r²SCAN run on β-niobium oxynitride finished: cell volume (Z = 4) = 128.6 Å³, volume per atom = 10.72 Å³
PBEsol run on Au2CdGeTe4 in Amm2 finished: cell volume (Z = 2) = 496.4 Å³, volume per atom = 31.02 Å³
PBEsol run on rocksalt yttrium nitride finished: cell volume = 114.4 Å³, number of formula units Z = 4
r2SCAN+D3(BJ)-ATM+SOC run on α-molybdenum diboride in P6/mmm finished: cell volume = 26.03 Å³, number of atoms in the cell = 3
r2SCAN+rVV10 run on Mg3NF3 in Pm-3m finished: cell volume = 73.78 Å³, number of formula units Z = 1
r²SCAN run on InZn4Ag3Ba2 in P-4m2 finished: cell volume (Z = 1) = 238.2 Å³
HISS run on VRuTa3N5 in P3m1 (remark: doubtful: this method may have relaxed the cell to another structure than the given one) finished: cell volume = 101.8 Å³, number of atoms in the cell = 10
r²SCAN run on TaTi3O3N in P4mm finished: cell volume (Z = 3) = 280.6 Å³, volume per atom = 11.69 Å³
PBEsol run on Pd3AgNb8 in C2/m finished: cell volume = 397.0 Å³, number of atoms in the cell = 24
PET-OMat-S (machine-learned potential) run on Y3GaC in Pm-3m finished: cell volume (5 atoms) = 114.7 Å³
PET-OMat-S (machine-learned potential) run on Zn4PbSe5 in R3m finished: cell volume (hexagonal axes, 30 atoms) = 787.1 Å³
r2SCAN+rVV10 run on Ca2ZnSiI in R3m finished: cell volume (hexagonal axes, Z = 3) = 384.4 Å³, volume per atom = 25.63 Å³